First-principles data

AMSET without the carriers' screening of phonons (r2SCAN's bands fitted to HSE06's, with spin-orbit coupling) gives monoclinic In2PbK2O6 (C2/m) a relative contribution of polar optical phonons to electron scattering in the pure crystal at 900 K of 99 %, an AMSET peak σS² along the most favourable axis divided by σS² along the least favourable axis at equal n-type doping and 900 K of 2.3, an AMSET-calculated best-axis power factor (PF) at 900 K, maximized over electron concentration of 2.6 μW/(cm K²), a σ (AMSET, ne = 10¹⁹ cm⁻³, T = 900 K) of 12 S/cm and a μn from AMSET at 900 K and 10¹⁹ electrons/cm³ of 8 cm2/V·s.